Task: estimate the DFT-r2SCAN result for the 99Ru Mössbauer resonance in RuAs4 (P-1).
Answer: mean isomer shift against Ru metal -0.49 mm/s

Q: What does DFT-r2SCAN give for the 99Ru Mössbauer resonance in Zr2Ru3Al (P4/mmm)?
A: The mean isomer shift against Ru metal is -0.20 mm/s.

Q: What does DFT-r2SCAN give for the 99Ru Mössbauer resonance in LaYRu4 (R3m)?
A: The mean isomer shift against Ru metal is 0.13 mm/s.